Calculated properties

TiHfPd6 in P4/mmm / r²SCAN / cell volume: 122.2 Å³ / number of formula units Z: 1
EuHfO3 in Imma / r²SCAN / volume of the unit cell (Z = 4): 271.2 Å³ / volume per atom: 13.56 Å³
β-silicon carbide / r²SCAN / conventional cell volume: 82.61 Å³ / number of atoms in the cell: 8 / volume per atom: 10.33 Å³
monoclinic K<sub>3</sub>GaS<sub>3</sub> in P2<sub>1</sub>/c / r²SCAN / unit cell volume (Z = 4): 806.4 Å³ / volume per atom: 28.80 Å³
trigonal Hf<sub>2</sub>WSe<sub>3</sub>Te<sub>3</sub> in P3m1 / vdW-DF3-opt1 / volume of the unit cell (Z = 1): 226.5 Å³
L12 TiZn<sub>3</sub> in Pm-3m / GGA-PBEsol / unit cell volume (4 atoms): 57.35 Å³
HfCr5Ga2 in P-4m2 / r²SCAN / conventional cell volume (8 atoms): 105.3 Å³
triclinic MnSc<sub>7</sub>V<sub>8</sub>O<sub>32</sub> in P1 / r²SCAN / volume of the unit cell: 500.2 Å³ / number of atoms in the cell: 48 / volume per atom: 10.42 Å³
orthorhombic ZnSiO<sub>3</sub> (zinc metasilicate) in Amm2 / revTPSS / conventional cell volume (Z = 2): 132.0 Å³
Pb2ScTaO6 in P4/mmm / GGA-PBEsol / cell volume (Z = 1): 133.1 Å³
rhombohedral AsP<sub>3</sub> in R3 / r²SCAN / cell volume V (hexagonal axes): 247.9 Å³ / number of formula units Z: 3
trigonal In<sub>3</sub>P<sub>2</sub>Sb in P3m1 / GGA-PBEsol / unit cell volume: 169.3 Å³ / number of formula units Z: 1 / volume per atom: 28.21 Å³
monoclinic Na<sub>3</sub>GaF<sub>6</sub> (sodium hexafluorogallate) in C2/m / r2SCAN+U / unit cell volume: 247.2 Å³ / number of atoms in the cell: 20 / volume per atom: 12.36 Å³
rhombohedral Pb<sub>8</sub>Si<sub>7</sub>C in R3m / PET-OMat-S (machine-learned potential) / unit cell volume (hexagonal axes): 1404 Å³ / number of atoms in the cell: 48
rhombohedral KZrS<sub>2</sub> in R-3m / PET-OMAD-S (machine-learned potential) / unit cell volume (hexagonal axes): 260.0 Å³ / number of formula units Z: 3 / volume per atom: 21.67 Å³
cubic Ag<sub>4</sub>OS in P-43m / PBE+U / unit-cell volume (6 atoms): 133.7 Å³